First-principles data

formula & symmetry & functional & result \\
\hline
B₃N₂P & Imm2, no. 44 & PET-MAD-S 1.6 (machine-learned potential) & cell volume V 92.63 Å³; number of formula units Z 2 \\
V4AlC2S & P-6m2 & DFT (r2SCAN) & cell volume V 92.40 Å³; number of atoms in the cell 8 \\
FeNiB₂ & Pmc2₁, no. 26 & DFT (PBE) & cell volume V (Z = 2) 63.19 Å³; volume per atom 7.899 Å³ \\
Mg₂La₂Ag₃AuIn₂ & C2, no. 5 & DFT (r2SCAN) & cell volume V (20 atoms) 476.7 Å³; volume per atom 23.83 Å³ \\
CaCuGa₃ & F222, no. 22 & hybrid DFT (HSE06) & cell volume V 375.6 Å³; number of formula units Z 4 \\
layered Cs₃Sb₂I₉ & - & r2SCAN0 & cell volume V 660.1 Å³; number of formula units Z 1 \\
CdRuP₂ & R3m, no. 160 & DFT (PBEsol) & cell volume V (hexagonal axes, Z = 3) 243.3 Å³ \\
In₄N₂PAs & Pmm2, no. 25 & PET-MAD-S 1.6 (machine-learned potential) & cell volume V 165.8 Å³; number of atoms in the cell 8 \\